Computed values

Formula & Method & Interfacial energy [J/m^2] \\
\hline
Y/AlN (0001) Schottky junction & r2SCAN & -0.07 \\
Ca/SiGe (110) Schottky junction & r2SCAN & -1.42 \\
Ru$_{2}$Si/6H-SiC (0001) Schottky junction & r2SCAN & 1.55 \\
Nb$_{3}$Rh/Si (100) Schottky junction & r2SCAN & -0.25 \\